compound & space group & method & remark & cross-section at the first peak of the O K edge by the Bethe-Salpeter equation [Mb] \\
\hline
NbO$_{5}$V & Pnma & the Bethe-Salpeter equation for an X-ray absorption spectrum (on r2SCAN's bands) & at one of O's 4 sites & 1.68 \\